Simulation summary

When AgMgP2O7 (space group C2, #5) (absolute temperature 600 K) is calculated with r2SCAN, the 50% quantile of the κ_L-weighted phonon frequency distribution for a 100 nm grain size is 86 cm⁻¹ and the 90% quantile of the κ_L-weighted phonon frequency distribution for a 100 nm grain size is 350 cm⁻¹.
When Ni7IrPt4 (space group P-3m1, #164) is calculated with r2SCAN+SOC, the magnetocrystalline anisotropy K is 1.68 MJ/m³ and the E_MAE is 0.23 meV per magnetic atom.
We ran HSE06 on a neutral Bi interstitial in Cu6BiO8 (space group Fm-3m) (30-atom cell) and found that its mean density of states in a window of roughly ±0.4 eV centred on E_F is 0.488 states/eV per atom.
When YBi(BO3)2 (space group R-3) is calculated with r2SCAN, the stiffness matrix element C11 is 250 GPa, the stiffness matrix element C12 is 113 GPa, the stiffness matrix element C13 is 106 GPa, the stiffness matrix element C33 is 149 GPa, the stiffness matrix element C44 is 58.0 GPa and the stiffness matrix element C14 is 27.1 GPa.